Calculated properties

SevenNet-l3i5 (machine-learned potential) predicts that the W-Cr compound W3Cr (Cmmm) has a unit-cell volume (8 atoms) of 121.7 Å³.
DFT-r2SCAN predicts that the barium silver oxide BaAg4O3 (P-6c2) has a unit-cell volume of 272.2 Å³, a number of atoms in the cell of 16 and a volume per atom of 17.01 Å³.
PET-OMat-S (machine-learned potential) predicts that InAl4N2Sb3 (R3m) has a unit-cell volume (hexagonal axes, 30 atoms) of 672.7 Å³ and a volume per atom of 22.42 Å³.
MACE-MPA-0 (machine-learned potential) gives FeSi-type RuGe a unit-cell volume of 117.0 Å³, a number of atoms in the cell of 8 and a volume per atom of 14.63 Å³.
r²SCAN+rVV10 predicts that Ti2MnSe4S2 (C2/m) has a unit-cell volume (18 atoms) of 377.9 Å³ and a volume per atom of 21.00 Å³.
DFT-r2SCAN gives the calcium antimonide Ca3Sb2 (P-3m1) a unit-cell volume (Z = 1) of 170.0 Å³.
MACE-MPA-0 (machine-learned potential) predicts that B20 NiSi has a unit-cell volume of 89.61 Å³ and a number of atoms in the cell of 8.
PET-OMat-S (machine-learned potential) predicts that ordered PtNiGe0.5Si1.5 (Pm) has a unit-cell volume of 112.9 Å³, a number of atoms in the cell of 8 and a volume per atom of 14.11 Å³.
DFT-PBEsol predicts that ordered Hg0.25Zn0.75S0.25Te0.75 (P3m1) has a unit-cell volume of 217.6 Å³ and a number of atoms in the cell of 8.
PET-MAD-S 1.6+D3(BJ) (machine-learned potential) gives ordered Na0.75Li0.25HSe (P1) (remark: doubtful) a unit-cell volume (12 atoms) of 263.3 Å³.
vdW-DF-cx gives NaGe2AsCl14 (P-31c) a unit-cell volume of 1132 Å³, a number of formula units Z of 2 and a volume per atom of 31.45 Å³.
rev-vdW-DF2 predicts that the copper iron iodide CuFeI4 (P2/m) has a unit-cell volume (Z = 1) of 181.5 Å³ and a volume per atom of 30.24 Å³.
rVV10 gives γ-TeO2 (remark: doubtful: it relaxed to a cell whose proportions differ from the given one's by over 8%) a unit-cell volume of 186.8 Å³ and a number of formula units Z of 4.
DFT-HSE06 predicts that RbKCO3 (C2/c) has a unit-cell volume (24 atoms) of 407.0 Å³.
PET-OMat-S (machine-learned potential) gives the calcium titanium vanadium oxide Ca2TiVO6 (P4/mmm) a unit-cell volume (10 atoms) of 115.8 Å³.
DFT-PBE gives cubic Li2S a unit-cell volume (12 atoms) of 185.7 Å³.
r²SCAN+D3 gives ZrOTe (P4/nmm) a unit-cell volume (6 atoms) of 118.9 Å³.
DFT-r2SCAN gives the Ta-Co compound Ta2Co (I4/mcm) a unit-cell volume (Z = 4) of 183.9 Å³ and a volume per atom of 15.33 Å³.
r²SCAN+rVV10 gives ordered Ba2Cd0.5Zn0.5As2 (I222) a unit-cell volume of 626.2 Å³ and a number of atoms in the cell of 20.
DFT-PBEsol predicts that In3GaAl6As6Sb4 (C2) has a unit-cell volume of 1077 Å³ and a number of atoms in the cell of 40.
DFT-r2SCAN predicts that WMoS6 (P4/mmm) has a unit-cell volume of 202.7 Å³ and a number of atoms in the cell of 8.
DFT (LDA) gives orthorhombic LuGaO3 a unit-cell volume of 206.0 Å³ and a number of formula units Z of 4.
r²SCAN+SOC gives Ta3Au2 (I4/mmm) a unit-cell volume of 174.9 Å³ and a number of atoms in the cell of 10.
DFT-HSE06 gives ordered YHf0.5Ti1.5Ir2 (C222) a unit-cell volume of 394.6 Å³ and a number of atoms in the cell of 20.
r²SCAN+U gives the iron vanadium oxide FeVO3 (Pna2_1) a unit-cell volume of 196.8 Å³ and a number of formula units Z of 4.
DFT-r2SCAN gives ZnPbGeO4 (Pmc2_1) a unit-cell volume (14 atoms) of 182.9 Å³.
PW91 predicts that ordered CdS0.5Se0.5 (P3m1) has a unit-cell volume (4 atoms) of 110.5 Å³.
DFT-HSE06 gives La2Cu4GeP3 (P-4m2) a unit-cell volume of 171.2 Å³, a number of formula units Z of 1 and a volume per atom of 17.12 Å³.
r²SCAN+rVV10 predicts that TaP4S5Cl5 (P-1) has a unit-cell volume of 745.8 Å³ and a number of formula units Z of 2.
vdW-DF-cx predicts that ordered Mg0.375Cd0.375Zn0.25S (C2/m) has a unit-cell volume of 584.7 Å³ and a number of atoms in the cell of 32.
DFT-PBEsol gives the scandium tungsten boride Sc2WB6 (P6/mmm) a unit-cell volume of 81.97 Å³, a number of formula units Z of 1 and a volume per atom of 9.107 Å³.
DFT-r2SCAN predicts that the aluminum phosphide AlP (P4_2/mnm) has a unit-cell volume of 172.0 Å³ and a number of atoms in the cell of 8.